First-principles data

Formula	Space group	System	Theory	Magnetic moment [μB per atom]
cubic TiFeCoIn	F-43m, cubic	in the TiFeCoAl lattice	AM05	0.00